Nb$_2$KO$_4$ in Pmmn; r2SCAN; theoretical density: 4.71 g/cc; E$_{hull}$ (compound itself excluded from the hull): 33 meV atom⁻¹; cohesive energy per atom: 6.17 eV atom⁻¹; DOS at E$_F$: 0.31 per eV per atom